First-principles data

Nb(110) on ZrO2(−111) (baddeleyite structure) by r2SCAN+rVV10 (remark: this method failed a lab check: a work of adhesion's change between two substrates) → work of separation 2.00 J/m², work of adhesion (at most twice the metal's surface energy) 2.00 J/m², contact angle 101 degrees
ScSe(100) grown on Ho(10$\bar{1}$0) by r2SCAN+rVV10 → work of separation 1.45 J/m², shortest distance across 2.78 Å, contact potential -0.49 eV
InP(111)B grown on Bi$_{2}$Te$_{2}$S(0001) by r2SCAN+rVV10 → work of separation 0.371 J/m², shortest distance across 3.28 Å
La$_{2}$BiO$_{2}$(103) grown on MgF$_{2}$(100) by r2SCAN+rVV10 (remark: this method failed a lab check: work of separation) → work of separation 0.89 J/m²
Si(100) grown on ZnGeN$_{2}$(010) by r2SCAN+rVV10 → work of separation 2.88 J/m², shortest distance across 1.78 Å, interface dipole 0.626 eV
Mo$_{5}$Si$_{3}$(110) grown on YB$_{6}$(110) by r2SCAN+rVV10 → work of separation 3.96 J/m², shortest distance across 2.00 Å, contact potential -0.82 eV
SiB$_{3}$(010) grown on Ba$_{2}$CaWO$_{6}$(112) by r2SCAN+rVV10 → work of separation 2.15 J/m², shortest distance across 1.67 Å, interface dipole 1.66 eV
I4/mmm La2BiO2(101) on P63/mmc Zr(10-11), fit 2 by r2SCAN+rVV10 → work of separation 2.44 J/m², shortest distance across 2.07 Å, contact potential -0.597 eV
P42/mnm MgF2(101) on I-42d CuGaTe2(110) by r2SCAN+rVV10 → work of separation 0.22 J/m², shortest distance across 1.89 Å, interface dipole -0.15 eV
P-3m1 MgBe2N2(0001) on P63/mmc WSe2(0001) by r2SCAN+rVV10 → work of separation 0.397 J/m², shortest distance across 3.12 Å, interface dipole -0.00140 eV
P21/c MoO2(100) on Pnma TiSi(110), fit 2 by r2SCAN+rVV10 → work of separation 1.93 J/m², shortest distance across 1.90 Å, contact potential -0.0612 eV
RbErS$_{2}$(10$\bar{1}$4) grown on SrBiO$_{3}$(010) by r2SCAN+rVV10 → work of separation 1.03 J/m², shortest distance across 1.68 Å, interface dipole -0.509 eV
P-3m1 SrMg2As2(10-11) on P4/nmm SrHBr(001) by r2SCAN+rVV10 → work of separation 0.388 J/m², shortest distance across 2.75 Å, interface dipole 0.215 eV
LaPt$_{2}$(100) grown on NbPd$_{3}$(001) by r2SCAN+rVV10 → work of separation 4.04 J/m², shortest distance across 2.70 Å, contact potential -0.81 eV
Pd$_{2}$Si(0001) grown on InGaN$_{2}$(010) [wurtzite (10-10)] by r2SCAN+rVV10 (remark: this method failed a lab check: work of separation) → work of separation 2.66 J/m²
Ti$_{2}$O(0001) grown on Ta$_{2}$N(10$\bar{1}$0), lattice match 3 by r2SCAN+rVV10 → work of separation 4.53 J/m², shortest distance across 2.04 Å, contact potential 0.385 eV